Task: estimate the r2SCAN meta-GGA result for Nb8Sn2Ge (C2/m).
Answer: density of electronic states at ε<sub>F</sub> 0.66 per eV per atom

Q: What does r2SCAN meta-GGA give for Nb<sub>3</sub>Cr<sub>3</sub>C (Fd-3m)?
A: The density of electronic states at ε<sub>F</sub> is 0.19 per eV per atom.

Task: estimate the r2SCAN meta-GGA result for Sc<sub>4</sub>GaSnN<sub>2</sub> (P-6m2).
Answer: density of electronic states at ε<sub>F</sub> 0.43 per eV per atom

Q: What does r2SCAN meta-GGA give for CaPdAu<sub>6</sub> (P4/mmm)?
A: The density of electronic states at ε<sub>F</sub> is 0.35 per eV per atom.

Q: What does r2SCAN meta-GGA give for Co<sub>2</sub>Ni<sub>5</sub>Pd<sub>4</sub> (C2/m)?
A: The density of electronic states at ε<sub>F</sub> is 0.90 per eV per atom.

Q: What does r2SCAN meta-GGA give for Mg<sub>3</sub>Pd<sub>12</sub>In (P4/mmm)?
A: The density of electronic states at ε<sub>F</sub> is 0.85 per eV per atom.

Q: What does r2SCAN meta-GGA give for Ca5Pd4In (P4/mmm)?
A: The density of electronic states at ε<sub>F</sub> is 0.41 per eV per atom.

Task: estimate the r2SCAN meta-GGA result for Au<sub>4</sub>InP<sub>10</sub> (R3m).
Answer: density of electronic states at ε<sub>F</sub> 0.32 per eV per atom

Q: What does r2SCAN meta-GGA give for Zr<sub>2</sub>Ni<sub>2</sub>In (P4/mbm)?
A: The density of electronic states at ε<sub>F</sub> is 0.56 per eV per atom.

Task: estimate the r2SCAN meta-GGA result for Sr<sub>2</sub>PtSn<sub>6</sub> (P-3m1).
Answer: density of electronic states at ε<sub>F</sub> 0.41 per eV per atom

Q: What does r2SCAN meta-GGA give for La<sub>8</sub>C<sub>8</sub>Cl<sub>5</sub> (P2<sub>1</sub>/c)?
A: The density of electronic states at ε<sub>F</sub> is 0.32 per eV per atom.

Task: estimate the r2SCAN meta-GGA result for Y<sub>2</sub>NiIrGa<sub>4</sub> (Amm2).
Answer: density of electronic states at ε<sub>F</sub> 0.47 per eV per atom

Task: estimate the r2SCAN meta-GGA result for Ba3Zn2In3 (Cmcm).
Answer: density of electronic states at ε<sub>F</sub> 0.54 per eV per atom

Task: estimate the r2SCAN meta-GGA result for HfCo6Al5 (Cmmm).
Answer: density of electronic states at ε<sub>F</sub> 0.24 per eV per atom

Task: estimate the r2SCAN meta-GGA result for Sc<sub>6</sub>Sn<sub>2</sub>O (P-3m1).
Answer: density of electronic states at ε<sub>F</sub> 0.56 per eV per atom

Q: What does r2SCAN meta-GGA give for Hf<sub>2</sub>Ni<sub>6</sub>Ge (P-3m1)?
A: The density of electronic states at ε<sub>F</sub> is 0.61 per eV per atom.

Q: What does r2SCAN meta-GGA give for Sr<sub>2</sub>Zn<sub>2</sub>Ga (C2/m)?
A: The density of electronic states at ε<sub>F</sub> is 0.55 per eV per atom.

Task: estimate the r2SCAN meta-GGA result for SrFeSn<sub>3</sub> (I4mm).
Answer: density of electronic states at ε<sub>F</sub> 0.58 per eV per atom

Q: What does r2SCAN meta-GGA give for ZrCu<sub>2</sub>Ge<sub>2</sub> (I4/mmm)?
A: The density of electronic states at ε<sub>F</sub> is 0.31 per eV per atom.

Q: What does r2SCAN meta-GGA give for SrPtGeSi (Cmcm)?
A: The density of electronic states at ε<sub>F</sub> is 0.39 per eV per atom.

Q: What does r2SCAN meta-GGA give for Ta<sub>4</sub>Nb<sub>3</sub>Cr (P4/mmm)?
A: The density of electronic states at ε<sub>F</sub> is 1.18 per eV per atom.

Q: What does r2SCAN meta-GGA give for Sc4CuZn2Ga (R-3m)?
A: The density of electronic states at ε<sub>F</sub> is 0.66 per eV per atom.

Q: What does r2SCAN meta-GGA give for LaPdAl<sub>5</sub> (P4/mmm)?
A: The density of electronic states at ε<sub>F</sub> is 0.35 per eV per atom.

Task: estimate the r2SCAN meta-GGA result for SrPd<sub>3</sub>Sn (Imma).
Answer: density of electronic states at ε<sub>F</sub> 0.44 per eV per atom